## MnPtF6 (R-3)
PET-OMat-S (machine-learned potential) results
remark: not the ground state
volume of the conventional unit cell (hexagonal axes): 345.8 Å³
number of formula units Z: 3

## LaPt (Cmcm, orthorhombic)
BLYP results
volume of the conventional unit cell (8 atoms): 218.2 Å³
volume per atom: 27.27 Å³